Computed values

Within DD-RSH-CAM, an interstitial H atom in trigonal I$_{7}$Nb$_{3}$Te [P3m1] is found to have a (1+/0) CTL above the VBM of 0.61 eV and a (1+/0) CTL below the CBM of 0.74 eV.
Within r2SCAN+U+rVV10, trigonal Cl$_{6}$NiNp [P-31m] is found to have a m$_{e}$* of 35.00 m_0.
the Ti$_{3}$Ir/O-terminated diamond(111) metal-semiconductor junction was studied in r2SCAN with HSE06 band edges (remark: this method failed its lab check), where its Schottky barrier to the conduction band equals 3.28 eV and its Schottky barrier to the valence band equals 2.01 eV.
monoclinic Br$_{2}$I$_{4}$Rb$_{2}$V [C2/m] was studied in r2SCAN+U+rVV10, where its hull distance equals 94 meV/atom, its density equals 4.52 g cm⁻³ and its E$_{form}$ (SOC) equals -1.090 eV per atom.
Within r2SCAN shifted to the HSE06 gap, orthorhombic potassium trifluoroargentate(II) [Pnma] is found to have an a-axis refractive index at 589 nm of 2.35, a refractive index n$_{b}$ at 589 nm of 3.23 and a real part of the refractive index for E ∥ c at 589 nm of 2.37.
the Sn(101)/1L TiS$_{3}$ junction was studied in r2SCAN+rVV10, where its unrelaxed W$_{sep}$ equals 0.436 J/m^2, its interlayer distance equals 3.031 angstrom, its contact work function equals 4.233 eV and its vacuum level (VL) shift due to the added sheet equals 0.731 eV.
LaIrAs [I41md] was studied in r²SCAN, where its average imaginary part of the interband relative permittivity (800–2500 nm) equals 20.
Mn5Si3-type pentaniobium trisilicide was studied in r2SCAN, harmonic, where its lowest Γ-point optical phonon frequency (r2SCAN, negative if imaginary) equals 31 1/cm, its highest Γ-point phonon frequency without LO-TO splitting (r2SCAN) equals 436 1/cm, its softest cell-doubling zone-boundary phonon in r2SCAN (imaginary frequencies given as negative) equals -26 1/cm, its softest unstable phonon frequency calculated with the r2SCAN functional (negative, or 0 if there is none) equals -26 1/cm and its r²SCAN maximum phonon frequency ω$_{max}$ equals 437 1/cm.
Within HSE06, an interstitial H atom in orthorhombic ordered Mg$_{0.5}$Zn$_{0.5}$O [Pmc2$_{1}$] (remark: further charges may be stable) is found to have a (1+/1−) CTL above the VBM of 3.71 eV and a (1+/1−) CTL below the CBM of 0.15 eV.
Within r²SCAN, monoclinic Ag$_{8}$GaIn$_{2}$ [C2/m] is found to have a DOS at E$_{F}$ of 0.28 per eV per atom.
Within r²SCAN, orthorhombic CaO$_{3}$Os [Pnma] is found to have a ΔH$_{f}$ of -1.96 eV per atom.
Within r²SCAN, cubic Au$_{7}$V [Fm-3m] is found to have a lowest optical phonon frequency at Γ (imaginary shown as negative) of 51.67 1/cm.